NaMn4AsSe3 in Pmm2 by r²SCAN => cell volume (Z = 1) 245.3 Å³
thallium iron fluoride (TlFeF6) in R-3 by HSE06 => unit cell volume (hexagonal axes) 368.4 Å³, number of atoms in the cell 24, volume per atom 15.35 Å³
Sr-Co-Al compound SrCoAl6 in P4/mmm by r2SCAN+rVV10 => unit cell volume 150.3 Å³, number of formula units Z 1, volume per atom 18.79 Å³
WSnSe4 in P3m1 by r2SCAN+rVV10 => cell volume V (6 atoms) 141.9 Å³
YScMg2 in P4/mmm by r²SCAN => cell volume 102.3 Å³, number of formula units Z 1
Si7C in P-43m by PBEsol => unit cell volume 137.5 Å³, number of atoms in the cell 8
Nb-W-Mo compound NbW3Mo6 in P2_1/m by r²SCAN => unit-cell volume (Z = 2) 318.4 Å³
InAl3N3As in P3m1 by r²SCAN => volume of the conventional unit cell (Z = 1) 114.3 Å³, volume per atom 14.29 Å³
ordered Ba2SrAl0.5Ga0.5O in I4/mmm by vdW-DF3-opt1 => conventional cell volume 593.7 Å³, number of atoms in the cell 20
Ta4CN3 in P63/mmc by r²SCAN => unit-cell volume 173.4 Å³, number of atoms in the cell 16
La5P4S in I4/mmm by r²SCAN => unit cell volume 549.0 Å³, number of formula units Z 2
Sc-Ni-Cd-Al compound Sc3Ni2CdAl3 in P-6 by r²SCAN => volume of the unit cell 152.8 Å³, number of formula units Z 1
titanium carbide (Ti3C) in Cmcm by PBEsol => volume of the conventional unit cell 207.9 Å³, number of atoms in the cell 16
calcium mercury zinc silicide (CaHgZnSi2) in I-4m2 by MACE-MPA-0 (machine-learned potential) => cell volume V (10 atoms) 202.6 Å³
Al3In2N2Sb3 in Cm by PET-OMat-S (machine-learned potential) => cell volume 460.9 Å³, number of atoms in the cell 20
Zr-Fe compound Zr3Fe in Cmcm by MACE-MPA-0 (machine-learned potential) => unit cell volume 318.5 Å³, number of formula units Z 4, volume per atom 19.90 Å³